With r²SCAN, we obtain for CaMg$_{2}$Pt (Pnma) a N(E$_{F}$) of 0.52 per eV per atom.

Calculations on ScMgInSn (Pmmm) with r²SCAN yield a N(E$_{F}$) of 0.45 per eV per atom.

With r²SCAN, we obtain for Sr$_{2}$ZrNbO$_{6}$ (Fm$\bar{3}$m) a N(E$_{F}$) of 0.22 per eV per atom.

With r²SCAN, we obtain for Ba$_{3}$Au (Pnma) a N(E$_{F}$) of 0.87 per eV per atom.

Calculations on SrPd$_{2}$Si (Cmcm) with r²SCAN yield a N(E$_{F}$) of 0.38 per eV per atom.

With r²SCAN, we obtain for TiPd$_{6}$In$_{5}$ (Cmmm) a N(E$_{F}$) of 0.40 per eV per atom.

Calculations on CeEuAu$_{2}$ (P2$_{1}$/m) with r²SCAN yield a N(E$_{F}$) of 0.86 per eV per atom.

Calculations on CrCoP$_{2}$ (Pmc2$_{1}$) with r²SCAN yield a N(E$_{F}$) of 0.37 per eV per atom.

With r²SCAN, we obtain for Ba$_{3}$Ni$_{4}$Ga$_{4}$ (I$\bar{4}$3m) a N(E$_{F}$) of 0.73 per eV per atom.

With r2SCAN+U, we obtain for Np$_{6}$PuO$_{12}$ (P$\bar{1}$) a N(E$_{F}$) of 0.47 per eV per atom.

Calculations on Mo2CuGa5 (Cmmm) with r²SCAN yield a N(E$_{F}$) of 0.094 per eV per atom.

Calculations on Ca$_{4}$Zn$_{3}$Ga (R$\bar{3}$m) with r²SCAN yield a N(E$_{F}$) of 0.65 per eV per atom.

With r²SCAN, we obtain for CaLaGa$_{4}$ (Immm) a N(E$_{F}$) of 0.40 per eV per atom.

With r²SCAN, we obtain for Zr$_{3}$GaAl$_{3}$ (C2/m) a N(E$_{F}$) of 0.44 per eV per atom.

With r2SCAN+rVV10, we obtain for Sc$_{5}$In$_{2}$Bi$_{2}$ (Cmce) a N(E$_{F}$) of 0.55 per eV per atom.

Calculations on Ni$_{3}$AsS (Pmc2$_{1}$) with r²SCAN yield a N(E$_{F}$) of 0.73 per eV per atom.

With r²SCAN, we obtain for Nb3Al2 (P4/mbm) a N(E$_{F}$) of 0.37 per eV per atom.

Calculations on Y3RhIn5 (P-62m) with r²SCAN yield a N(E$_{F}$) of 0.32 per eV per atom.

Calculations on HfTa$_{5}$C$_{4}$ (C2/m) with r²SCAN yield a N(E$_{F}$) of 0.27 per eV per atom.

With r²SCAN, we obtain for SrMg$_{3}$Zn$_{2}$ (C2/m) a N(E$_{F}$) of 0.54 per eV per atom.

Calculations on Ti3CrGa2C2 (P3m1) with r²SCAN yield a N(E$_{F}$) of 0.33 per eV per atom.

With r²SCAN, we obtain for Sc$_{8}$Ru$_{2}$Zn (Imm2) a N(E$_{F}$) of 0.87 per eV per atom.

With r²SCAN, we obtain for Ba2Au4Zn3Sn (P-4m2) a N(E$_{F}$) of 0.37 per eV per atom.

Calculations on Y$_{3}$In$_{2}$Te$_{6}$ (C2/m) with r2SCAN+rVV10 yield a N(E$_{F}$) of 0.37 per eV per atom.